compound & symmetry & case & theory & remark & result \\
\hline
BaGa2Sb2 & Pnma & P at an interstitial site & r²SCAN+rVV10, against HSE06's band edges & - & defect's donor level, below the conduction-band bottom 0.26 eV; defect's acceptor level, above the valence-band top 0.21 eV; defect's deepest level, from the nearer band edge 0.21 eV \\
ordered In0.75Al0.25As & P-43m & Mg at an interstitial site & a hydrogen-like model (on r²SCAN+rVV10's band mass) & a hydrogen-like estimate & defect's donor level, below the conduction-band bottom 0.01 eV; defect's deepest level, from the nearer band edge 0.02 eV \\
ordered CdTe0.875Se0.125 & F-43m & Br at an interstitial site & r²SCAN+rVV10, against HSE06's band edges & - & defect's donor level, below the conduction-band bottom 0.58 eV; defect's acceptor level, above the valence-band top 0.82 eV; defect's deepest level, from the nearer band edge 0.58 eV \\
B1 PbS & - & Al at an interstitial site & a hydrogen-like model (on r²SCAN+rVV10's band mass) & a hydrogen-like estimate & defect's donor level, below the conduction-band bottom 0.00 eV; defect's deepest level, from the nearer band edge 0.01 eV \\
ordered Hg0.75Cd0.25Se & Pmn21 & Be at an interstitial site & a hydrogen-like model (on r²SCAN's band mass) & a hydrogen-like estimate & defect's donor level, below the conduction-band bottom 0.00 eV \\
HgZn3S4 & Pmn21 & P on S's site & r²SCAN, against HSE06's band edges & - & defect's donor level, below the conduction-band bottom 1.96 eV; defect's deepest level, from the nearer band edge 0.66 eV; defect's acceptor level, above the valence-band top 0.66 eV; defect's classical barrier to capture 2.84 eV; peak energy of the acceptor's emission 1.54 eV \\